First-principles data

| formula | symmetry | method | peak p-type ZT at 600 K with the lattice thermal conductivity scaled from 300 K |
|---|---|---|---|
| tetragonal Au4SnO4 | P4_2/n | derived from AMSET without the carriers' screening of phonons (r2SCAN's bands fitted to HSE06's, with spin-orbit coupling), and from the phonons' Boltzmann equation (r2SCAN) | 0.64 |
| trigonal ordered Mg0.125Cd0.875O | P3m1 | derived from AMSET without the carriers' screening of phonons (r2SCAN's bands fitted to HSE06's, with spin-orbit coupling), and from the phonons' Boltzmann equation (r2SCAN) | 0.123 |